{"compound": "BPSe4", "space_group": "I-4, tetragonal", "method": "DFT-PBEsol", "hole mass (harmonic mean over directions) [m_e]": 0.372, "shear modulus (Hill average) [GPa]": 20.20, "Young's modulus (Hill average) [GPa]": 49.47, "elastic constant C11 [GPa]": 58.30, "elastic constant C12 [GPa]": -0.40}
{"compound": "Al2BP3", "space_group": "I-4m2", "system": "+1% uniaxial strain along [100], other dimensions held", "method": "optB86b-vdW", "hole mass (harmonic mean over directions) [m_e]": 0.343}
{"compound": "Li4SrSe2I2", "space_group": "P4/mmm", "system": "-1% uniaxial strain along [110]", "method": "RPBE", "hole mass (harmonic mean over directions) [m_e]": 0.787, "energy relative to the unstrained cell [meV/atom]": 0.185, "uniaxial stress, positive in tension [GPa]": -0.373}
{"compound": "SnOS", "space_group": "P213", "method": "mBJ", "hole mass (harmonic mean over directions) [m_e]": 1.403}